Simulation summary

formula	space group	case	theory	remark	result
PaSr2Tl3Te6	C2/m	-	r2SCAN+rVV10	-	average Bader volume of Tl 33.0 Å3; average Bader volume of Sr 20.6 Å3; average Bader volume of Pa 22.5 Å3; average Bader volume of Te 46.4 Å3
Mg2LaCa2	Cmcm	-	r²SCAN	-	μ_La 0.08 Bohr magnetons
BiBa4PO	I4mm	-	r2SCAN + SOC	The undoped crystal's own electrons and holes change the coefficient by 10 μV/K or more up to 10¹⁸ per cm³ at 600 K and up to 10¹⁹ at 900 K, and the second set's often at heavier doping and lower temperature too. Those values hang on the gap, and on giving electrons and holes the same relaxation time. r2SCAN usually makes a gap too narrow. HSE06 gives these bands a gap of 0.69 eV	intrinsic conductivity per unit relaxation time (σ/τ) at T = 300 K 5.5e-05 ×10¹⁸ per Ω m s; intrinsic conductivity per unit relaxation time (σ/τ) at T = 600 K 0.020 ×10¹⁸ per Ω m s; intrinsic conductivity per unit relaxation time (σ/τ) at T = 900 K 0.18 ×10¹⁸ per Ω m s
PdIrSb4	P21/c	-	r²SCAN	-	average QTAIM charge of Ir -0.89 e; average QTAIM charge of Pd -0.52 e; average QTAIM charge of Sb 0.35 e
Pt4Ba2GeSb3	P-4m2	+2.4% biaxial strain in the (110) plane	MACE-MPA-0 (machine-learned potential)	-	average volume per atom 24.4 Å³/atom
ZrKCsS3	C2/c	Cr incorporated on the Zr sublattice	r2SCAN+rVV10 with HSE06 band edges	further charges may be stable	charge-state transition level (0/2+) referenced to the VBM 0.55 eV; charge-state transition level (0/2+) under the CBM 2.45 eV; charge-state transition level (-/0) referenced to the VBM 1.75 eV; charge-state transition level (-/0) under the CBM 1.25 eV; charge-state transition level (2-/-) referenced to the VBM 2.78 eV; charge-state transition level (2-/-) under the CBM 0.22 eV
Au2Mg4Y	P42/mnm	-	r²SCAN	-	ε2^inter(0.5 eV) 90; ε2^inter(0.75 eV) 70; ε2^inter(1 eV) 40; ε2^inter(1.25 eV) 31; ε2^inter(1.5 eV) 29; ε2^inter(2 eV) 13
TiCs2Te2Se	P-1	-	r2SCAN+rVV10	-	heat of formation -1.26 eV atom⁻¹
SbTeSe	C2/m	-	r2SCAN+rVV10	-	Pugh's ratio B/G 1.96; longitudinal speed of sound 2.71 km s⁻¹; transverse elastic wave velocity vt 1.50 km s⁻¹; mean sound speed 1.67 km s⁻¹; Debye temperature (ΘD) 159 K; minimal lattice thermal conductivity (k_min) 0.33 W/mK
InPd8Ge2	Immm	-	r²SCAN	-	CIE L* 83; redness (a*) -1; color parameter b* 4; chroma C* 4
AmCsS2	R-3m	-	r2SCAN+rVV10	-	μ_Am 5.88 Bohr magnetons; μ_S -0.12 Bohr magnetons
LaSeO4F	C2/m	-	r²SCAN	-	C11 85.5 GPa; C12 20.5 GPa; C13 39.1 GPa; C22 143 GPa; C23 26.0 GPa; C33 114 GPa
Y2Pd15Ag2	R-3m	-	r²SCAN	-	PDOS(EF) of yttrium 4d orbitals per eV per atom of Y 0.24; PDOS(EF) of palladium 4d orbitals per eV per atom of Pd 1.04; PDOS(EF) of silver 4d orbitals per eV per atom of Ag 0.051
L12 PdNi3	Pm-3m	-	r²SCAN	-	D(EF) 1.24 per eV per atom
AlRbSiO4	Pna21	Al-on-Si antisite	HSE06	further charges may be stable	charge-state transition level (-/0) referenced to the VBM 1.36 eV; charge-state transition level (-/0) under the CBM 4.89 eV
NiBa5	Cm	-	r²SCAN	-	average Bader volume of Ba 55.1 Å3; average Bader volume of Ni 42.5 Å3
Ca4As2HBr	R-3m	-	PET-OMAD-S (machine-learned potential)	-	lowest optical phonon frequency at Γ (imaginary shown as negative) 51.94 1/cm
Pd5MgTe	P4/mmm	neutral Mg vacancy, 28-atom cell	r²SCAN	-	DOS near EF (about ±0.4 eV) 0.367 states/eV per atom
TiHfCSb	P-6m2	-	r²SCAN	-	reflectance (λ = 450 nm) 40 %; reflectance (λ = 550 nm) 56 %; reflectance (λ = 633 nm) 56 %; reflectance (λ = 650 nm) 56 %
Pd3Sr2	Cmce	-	r²SCAN	-	real dielectric function ε1(633 nm) 1.7; optical dielectric constant (imaginary part, 633 nm) 12
Ca2MnI6	R-3	-	r2SCAN+U+rVV10	-	monolayer electron affinity χ 3.03 eV; net magnetic moment of the monolayer 5 μB per formula unit; monolayer thickness t (top to bottom atomic plane) 3.47 Å; layer strain upon isolation from the bulk 0.0 %; stacking period per layer in the parent crystal 6.93 Å; distance of closest approach between atoms of different layers 4.23 Å
Ca3La2UP6	C2/m	-	r2SCAN+rVV10	-	average Bader volume of Ca 14.2 Å3; average Bader volume of La 21.7 Å3; average Bader volume of U 19.4 Å3; average Bader volume of P 32.6 Å3
NiPd3Se8	C2/m	2D sheet, 1 layer	PBEsol+DMFT	-	largest long-lived d-shell local moment in the paramagnetic state 0.014 Bohr magnetons; max. instantaneous d moment 1.102 Bohr magnetons
In2FeTeSe3	P1	at 300 K	r2SCAN+rVV10	-	third-order anharmonic force in classically sampled thermal configurations as a percent of the harmonic force 21; percent 4-phonon contribution to τ⁻¹ of heat-carrying phonons 11; coherence contribution to lattice thermal conductivity in percent 2
ordered AlP0.75As0.25	R-3m	-	GFN1-xTB (tight binding)	without LO-TO splitting	highest optical phonon frequency at Γ 274 1/cm
Mn6ZrGe6	P6/mmm	-	r2SCAN+DMFT at 600 K with a fixed double counting	-	DMFT magnetic-ion character of the band-edge states (lesser of the two edge values, 0 if there is no gap or a broad band defines it) 0.00 %; average long-lived magnetic moment of the Mn atoms from DMFT 1.72 Bohr magnetons
CoCuO3	R-3	-	r2SCAN+U	-	average volume per atom 9.0 Å³/atom
RbTlB2H8	R-3m	-	r²SCAN	-	heat of formation -0.27 eV atom⁻¹
RuMoV2	F-43m	-	r²SCAN	-	elastic shear modulus 104 GPa; E-modulus 271 GPa
KCsGeS3	C2/m	-	r2SCAN+rVV10	-	magnitude of CQ(K) 1.36 MHz; highest K NQR frequency 0.697 MHz; EFG tensor eigenvalue Vzz for Ge -9.45 ×10²¹ V/m²; EFG asymmetry parameter η at the Ge site 0.83; magnitude of CQ(Ge) 44.8 MHz; highest Ge NQR frequency 7.03 MHz
AgSi2P3	Cmc21	H interstitial defect	r2SCAN+rVV10, against HSE06's band edges	-	donor level below the CBM 0.52 eV; acceptor CTL w.r.t. VBM 1.21 eV; energy separation between the deepest defect level and the nearest band edge 0.52 eV; formation energy of interstitial H⁺ with the Fermi level at the valence band maximum 0.34 eV
spessartine (Al2Mn3Si3O12)	-	-	r2SCAN+U	-	largest sphere-integrated spin magnetisation 4.36 Bohr magnetons; energy change from the most favourable altermagnetic order to the most favourable competing order -0.4 meV per magnetic atom